First-principles data

1. triclinic CuZn$_{2}$V$_{2}$O$_{8}$ in P-1, triclinic: HSE06 hybrid DFT κ-weighted median phonon MFP (HSE06, BTE, 300 K) 38.5 nm, four-phonon scattering rate normalized to the total rate for heat-carrying phonons at 300 K (BTE at the HSE06 level) 8.6 %
2. Zn2NiSeO6 in C2/c: HSE06 hybrid DFT κ-weighted median phonon MFP (HSE06, BTE, 300 K) 137.1 nm, four-phonon scattering rate normalized to the total rate for heat-carrying phonons at 300 K (BTE at the HSE06 level) 4.7 %
3. rhombohedral Mo$_{2}$O$_{3}$ (dimolybdenum trioxide) in R-3c, rhombohedral: HSE06 hybrid DFT κ-weighted median phonon MFP (HSE06, BTE, 300 K) 15.2 nm, four-phonon scattering rate normalized to the total rate for heat-carrying phonons at 300 K (BTE at the HSE06 level) 19.4 %, increase in lattice thermal conductivity on isotopic purification at 300 K (HSE06) 2.22 %